compound  symmetry  theory  net magnetisation [μB per formula unit]
GaIn7As8  F-43m  r2SCAN+rVV10  0.00